DFT results

Task: estimate the HSE06 + spin-orbit coupling result for p-type transport in 4H-ZnSe in P6₃mc.
Answer: thermopower at 600 K for a doping level of 1e+18 cm⁻³ 590 μV K⁻¹, thermopower at 600 K for a doping level of 1e+19 cm⁻³ 393 μV K⁻¹, thermopower at 600 K for a doping level of 1e+20 cm⁻³ 202 μV K⁻¹ and thermopower at 600 K for a doping level of 1e+21 cm⁻³ 64 μV K⁻¹

Q: What does r2SCAN give for La₂Au₄Al₃Si in P4̄m2?
A: The spectral reflectance R(λ) at 450 nm is 52 %, the spectral reflectance R(λ) at 550 nm is 55 %, the spectral reflectance R(λ) at 633 nm is 50 % and the spectral reflectance R(λ) at 650 nm is 50 %.

Q: What does r2SCAN+rVV10 give for BaSn₂O₃ in C2/m?
A: The effective mass of electrons along the crystallographic b axis is 0.33 m_e, the effective electron mass at 23° to the ab-plane normal is 0.91 m_e and the electron effective mass me* at 10° to [101̄] is 2.9 m_e.

Task: estimate the HSE06 + spin-orbit coupling result for p-type transport in YZnSn in P6₃/mmc.
Answer: thermopower at 300 K for a doping level of 1e+18 cm⁻³ -12 μV K⁻¹, thermopower at 300 K for a doping level of 1e+19 cm⁻³ -12 μV K⁻¹ and thermopower at 300 K for a doping level of 1e+20 cm⁻³ -11 μV K⁻¹

Task: estimate the HSE06 result for Mn(O₂)F₄ in P1̄.
Answer: calculated single-spin-channel band gap 5.12 eV

Q: What does r2SCAN+rVV10 give for AgSc₅Se₈ in F4̄3m?
A: The Vzz(Ag) is 0.00 ×10²¹ V/m².

Task: estimate the r2SCAN with HSE06 band edges result for an iron-on-gallium substitution (FeGa) in ordered In₀.₅Ga₀.₅N in Pmc2₁.
Answer: zero-phonon line (ZPL) for electron capture at q = +1 1.04 eV, lattice relaxation energy for electron capture by the +1 charge state 0.42 eV, mean phonon energy ħω for electron capture at q = +1 74 meV and Eem (radiative e⁻ capture, initial charge +1) 0.62 eV

Task: estimate the r2SCAN result for TlTi₆O₄N₄ in P2₁/m.
Answer: density ρ 5.69 g/cm3, decomposition energy (negative if stable) 68 meV atom⁻¹, cohesive energy Ec 6.35 eV atom⁻¹ and DOS at EF 0.44 per eV per atom

Q: What does r2SCAN+rVV10 give for SnSi2S5 in P41212?
A: The shear modulus of elasticity is 19 GPa and the Young's modulus (Y) is 48 GPa.

Task: estimate the EAM (force field) result for Ti2TaAl3 in P2/m (remark: doubtful: it relaxed to a cell whose proportions differ from the given one's by over 8%).
Answer: mean atomic volume 17.5 Å3/atom

Task: estimate the r2SCAN result for YIrH3 in Cmcm.
Answer: Y 4d PDOS at EF (states/eV/Y atom) 0.15, Ir 5d PDOS at EF (states/eV/Ir atom) 0.16 and H 1s PDOS at EF (states/eV/H atom) 0.016

Task: estimate the r2SCAN+rVV10 result for RbPSe2S in Immm.
Answer: formation energy relative to the convex hull 13 meV atom⁻¹, cohesive energy Ec 3.26 eV atom⁻¹ and density ρ 3.50 g/cm3

Task: estimate the r2SCAN+rVV10 with HSE06 band edges result for Ag(001) on LaGaO3(120) (orthorhombic perovskite structure).
Answer: Ec − EF at the interface 2.33 eV

Q: What does r2SCAN give for Mn₈Si₂B₃ in Pmmn?
A: The mean Bader effective charge QB of Mn is 0.49 e, the mean Bader effective charge QB of Si is -0.69 e and the mean Bader effective charge QB of B is -0.85 e.

Q: What does r2SCAN give for ScRuH in Pmma?
A: The Vzz(Sc) is 0.53 ×10²¹ V/m², the EFG asymmetry parameter η at the Sc site is 0.57, the Sc NQCC (absolute value) is 2.81 MHz, the highest pure quadrupole resonance frequency of scandium is 0.582 MHz, the Vzz(Ru) is -1.88 ×10²¹ V/m² and the EFG asymmetry parameter η at the Ru site is 0.67.

Task: estimate the r2SCAN result for CsMg2P3O10 in Pbcn.
Answer: Vzz(Cs) 6.87 ×10²¹ V/m², EFG asymmetry parameter η at the Cs site 0.71, Cs NQCC (absolute value) 0.570 MHz, highest pure quadrupole resonance frequency of cesium 0.116 MHz, Vzz(Mg) 1.09 ×10²¹ V/m² and EFG asymmetry parameter η at the Mg site 0.25

Task: estimate the r2SCAN result for Sc4AuZn3 in P4/mmm.
Answer: (ρλ)_max (worst transport axis) 17.3 ×10⁻¹⁶ Ω m²

Task: estimate the PBEsol result for B19 CdAu in Pmma.
Answer: mean density of states in a window of roughly ±0.2 eV centred on EF 0.302 states/eV per atom, ⟨vF⟩ 11.65 10⁵ m/s, Drude plasma energy ħω_p averaged over directions 8.811 eV and product of resistivity and electron mean free path, averaged over directions 8.928 10⁻¹⁶ Ω m²

Q: What does r2SCAN with HSE06 band edges give for cadmium on the germanium site (CdGe) in chalcopyrite CdGeP₂ (in the growth that favours it most)?
A: The formation energy E_f of the defect with charge 0 for a Fermi level at the top of the valence band is 2.35 eV, the formation energy E_f of the defect with charge -1 for a Fermi level at the top of the valence band is 2.41 eV and the formation energy E_f of the defect with charge -2 for a Fermi level at the top of the valence band is 2.87 eV.

Q: What does HSE06 give for neutral gallium on the arsenic site (GaAs) in ordered GaP₀.₅As₀.₂₅Sb₀.₂₅ in Pm (32-atom cell)?
A: The calculated ε(lowest unoccupied) − ε(highest occupied) is 0.000 eV.

Task: estimate the vdW-DF-cx result for MnAl₂O₄ spinel.
Answer: formation energy from the elements -2.69 eV atom⁻¹
Measurements on it find a formation enthalpy of -3.1099 eV/atom (cubic, 298 K).

Task: estimate the HSE06 result for the (110) surface of Hf2ZrCoCu2Al3 in Amm2 (7.5 Å film).
Answer: calculated bandgap energy 0.00 eV

Task: estimate the r2SCAN result for Tb₂O₂Se in P3̄m1 (remark: 4f levels left out).
Answer: calculated Eg (direct) 2.87 eV

Task: estimate the r2SCAN result for CaIr2In9 in P6/mmm.
Answer: Drude plasma energy ħΩ_p 3.20 eV, root mean square (RMS) electron velocity on the Fermi surface 5.49 ×10⁵ m/s, λ × ρ0 30.4 ×10⁻¹⁶ Ω m², minimum plasma frequency 3.01 eV, maximum Drude plasma frequency 3.54 eV and product of bulk resistivity and mean free path (ρ0λ) along the optimal axis 25.9 ×10⁻¹⁶ Ω m²

Q: What does r2SCAN+U give for MnHPO₃ in P2₁/c?
A: The elastic constant C44 is 26.0 GPa, the elastic constant C55 is 27.8 GPa, the elastic constant C66 is 32.4 GPa, the elastic constant C15 is -0.5 GPa, the elastic constant C25 is -3.0 GPa and the elastic constant C35 is -2.5 GPa.

Task: estimate the PBEsol result for a cadmium-on-magnesium substitution (CdMg) (next to 4 Hf and 8 In) in Mg₃HfIn₄ in C2/m (1 in 12).
Answer: mean density of states in a window of roughly ±0.4 eV centred on EF 0.475 states/eV per atom

Task: estimate the r2SCAN result for PdAuSi in F4̄3m.
Answer: bulk modulus K 156 GPa

Task: estimate the r2SCAN result for Hf₅In₂N₃ in R3̄m.
Answer: mean density of states in a window of roughly ±0.2 eV centred on EF 0.330 states/eV per atom

Q: What does CCSD(T) embedded in RPA+ give for a neutral O vacancy in LiTaO3 (rhombohedral, charge 0) (remark: this method missed its lab check)?
A: The ΔEf referenced to half a gas-phase O₂ molecule is 7.10 eV.

Q: What does r2SCAN give for InTiTaO₆ in P3̄1c?
A: The shear modulus of elasticity is 87.8 GPa, the Young's modulus (Y) is 228 GPa, the Poisson ratio is 0.30, the density ρ is 6.97 g/cm3, the bulk modulus (K) is 178 GPa and the universal anisotropy index (5G_V/GR + KV/KR − 6) is 0.24.

Task: estimate the GAM result for Ni5Cu in P-6m2 (remark: doubtful: it includes the strain energy of another functional's geometry).
Answer: formation energy from the elements 0.05 eV atom⁻¹

Q: What does r2SCAN give for the (210) facet of ullmannite-type IrSbSe (Sb-terminated, with Ir beneath)?
A: The vacuum work function is 4.83 eV.